Calculated properties

Calculations on La on Ca's site in SrCa4O5 (C2/m) (site 4i at 0.4 0 0.6) with r2SCAN with HSE06 band edges (remark: further charges may be stable) yield an unpaired-electron count n_unp at a net charge of +1 of 0.00 and an unpaired-electron count n_unp at a net charge of 0 of 1. Calculations on Ta5Nb2Co6 intermetallic (R-3m, No. 166) with r2SCAN yield an average QTAIM atomic volume of Ta of 15.2 Å3, an average QTAIM atomic volume of Nb of 14.6 Å3 and an average QTAIM atomic volume of Co of 13.1 Å3. Calculations on Tl3Mg2SnF9 (P-3m1) with r2SCAN yield a r2SCAN band gap without spin-orbit coupling of 3.48 eV. With r2SCAN, we obtain for MnAl5 intermetallic (P-62m, No. 189) (biaxial ε∥ = +1.5%, (0001) plane) a ⟨σ∥⟩ (tension positive) of 4.105 GPa. With r2SCAN, we obtain for TiNi6Ge (P4/mmm) a width of the hyperbolic frequency range of 0.00 eV and an average imaginary part of the interband relative permittivity (800–2500 nm) of 50. With r2SCAN+rVV10 shifted to the HSE06 gap, we obtain for manganese tin sulfide (MnSn2S3) (Pnma, No. 62) a long-wavelength index of refraction of 3.20, an ε∞ of 10.3, an optical constant n at 589 nm of 3.83, an optical birefringence (λ → ∞) of 0.196, a birefringence Δn at 589 nm of 0.684 and a threshold energy for direct absorption of 1 per micrometer of 1.42 eV. Calculations on MgAg3 intermetallic (I4/mmm, No. 139) with r2SCAN yield a principal EFG component Vzz at the Mg site of 0.09 ×10²¹ V/m², an EFG asymmetry (Mg) of 0.00, an unsigned quadrupole coupling constant (QCC) of Mg of 0.412 MHz and a highest-frequency Mg NQR line of 0.124 MHz. With r2SCAN, we obtain for magnesium zinc phosphide (MgZn2P2) (P-3m1, No. 164) a Fröhlich α (electrons) of 0.507, an electron polaron binding energy of 20 meV, a m*_pol (electron) of 0.25 m_e, a hole polaron coupling constant (Froehlich alpha) of 0.847, an E_bind of the hole polaron of 34 meV and an effective mass of the hole polaron of 0.92 m_e. With r2SCAN+U, we obtain for nickel iron gallium oxide (NiFeGaO4) (P4_122, No. 91) an energy above the convex hull of 16 meV per atom and a crystallographic density Dx of 5.71 g/cm3. Calculations on sodium copper fluoride (Na2CuF4) (P2_1/c, No. 14) (absolute temperature 300 K) with r2SCAN yield a lattice thermal conductivity along the a axis within a single 100 nm grain of 2.2 W/(m K), an intragranular κ_lat along the b axis (grain size 100 nm) of 1.9 W/(m K) and a single-grain lattice thermal conductivity κl (c axis, 100 nm grain) of 1.9 W/(m K). Calculations on Sr2MgIn7 intermetallic (P-4m2, No. 115) with r2SCAN yield an E_f of -0.42 eV per atom. With r2SCAN, we obtain for Ta6Mn5Ru intermetallic (Immm, No. 71) a Drude plasma frequency of 4.21 eV, a Fermi velocity vF (rms) of 6.41 ×10⁵ m/s, a resistivity–mean free path product (ρλ) of 18.2 ×10⁻¹⁶ Ω m², a min. plasma freq. of 4.01 eV, an ωp,max of 4.31 eV and a product of resistivity and electron mean free path along the most favourable axis of 17.2 ×10⁻¹⁶ Ω m². Calculations on potassium erbium sulfide (KErS2) (R-3m, No. 166) with r2SCAN+rVV10 yield an unsigned quadrupole coupling constant (QCC) of S of 0.179 MHz and a highest-frequency S NQR line of 0.090 MHz. Calculations on Mn4Co3Pt intermetallic (P4/mmm, No. 123) with LDA yield a frequency of the lowest Γ-point optical mode (negative values denote imaginary frequencies) of 87.19 cm-1. With r2SCAN, we obtain for Hf (Fmm2) a bare conduction-electron plasma energy Ep of 4.01 eV, a lowest unscreened intraband plasma energy over electric-field directions of 3.47 eV, a lowest-energy plasmon of 16.67 eV, a solar absorptance of an opaque sample of 40 %, a daylight transmission at 10 nm thickness of 24 % and a width of the hyperbolic frequency range of 0.00 eV. With r2SCAN, we obtain for ScNiZn5 intermetallic (P4/mmm, No. 123) a shear modulus of elasticity of 45.3 GPa, an elastic modulus (E) of 117 GPa, a negative ratio of transverse to axial strain of 0.29, a crystallographic density Dx of 6.59 g/cm3, a bulk modulus −V(∂P/∂V) of 94.4 GPa and a universal anisotropic index of 0.76.